1. barium manganese antimonide BaMnSb2 in I4/mmm: PBEsol cell volume (16 atoms) 460.0 Å³, volume per atom 28.75 Å³
2. titanium zinc nitride Ti4ZnN2 in P6_3/mmc: r2SCAN volume of the unit cell (Z = 2) 178.4 Å³
3. double perovskite Ba2InNbO6: r2SCAN volume of the conventional unit cell 573.2 Å³, number of formula units Z 4, volume per atom 14.33 Å³
4. vanadium tantalum niobium carbide VTaNbC3 in P-3m1: MS-B86bl volume of the conventional unit cell (Z = 2) 125.3 Å³
5. AlN in Fm-3m: PW91 cell volume V (Z = 4) 67.68 Å³
6. PdS2SeSn in C2/m: rVV10 unit cell volume 502.4 Å³, number of formula units Z 4
7. Mo-Pt compound MoPt4 in I4/m: PBEsol conventional cell volume 149.4 Å³, number of formula units Z 2, volume per atom 14.94 Å³
8. lithium gallium selenide LiGaSe2 in R3m: SevenNet-l3i5 (machine-learned potential) unit cell volume (hexagonal axes, 12 atoms) 291.7 Å³